Simulation summary

NbB2 (niobium diboride) (space group I4_1/amd, #141) / r2SCAN / mean Bader basin volume (Nb) 11.2 Å³ / mean Bader basin volume (B) 8.2 Å³
Zr2NiSn (space group P2_1/m, #11) / r2SCAN / mean interband ε2 from 800 to 2500 nm 31